Calculated properties

| formula | symmetry | theory | result |
|---|---|---|---|
| rhombohedral YOH | R-3m, rhombohedral | hybrid DFT (HSE06) | conventional cell volume (hexagonal axes, Z = 6) 226.2 Å³ |
| tetragonal YRh2Ge2 | I4/mmm, tetragonal | r2SCAN+rVV10 | conventional cell volume 172.2 Å³; number of formula units Z 2 |